{"compound": "Y11La5O24", "space_group": "P1", "method": "DFT-r2SCAN", "energy above the convex hull [meV/atom]": 24, "cohesive energy per atom [eV per atom]": 7.12, "theoretical density [g/cm^3]": 5.34}
{"compound": "TiBiSbO6(0001)", "space_group": "P-31c", "system": "outermost layer a half-occupied layer of Bi, subsurface 3 O, from the bulk band edges", "method": "DFT-r2SCAN", "conduction band minimum below the vacuum level [eV]": 3.12}